Within DFT-LDA, CoTeBr (space group P3m1, no. 156) is found to have a unit-cell volume of 65.01 Å³ and a number of formula units Z of 1.

Within r2SCAN meta-GGA, Zr5N2 (space group R-3m, no. 166) is found to have a unit-cell volume (hexagonal axes) of 366.0 Å³, a number of formula units Z of 3 and a volume per atom of 17.43 Å³.

Within r2SCAN+rVV10, Zr5Sn3C (space group P6_3/mcm, no. 193) is found to have a unit-cell volume of 360.7 Å³ and a number of formula units Z of 2.

Within r2SCAN meta-GGA, Rb3AgBe2F8 (space group P-3m1, no. 164) is found to have a unit-cell volume of 220.9 Å³ and a number of atoms in the cell of 14.